Simulation summary

We ran vdW-DF-cx on an Au atom occupying a Ni lattice site in GaNi4Sc (F-43m) (1 out of 16) (remark: doubtful: it includes the strain energy of another functional's geometry) and found that its substitutional energy is 0.5 eV.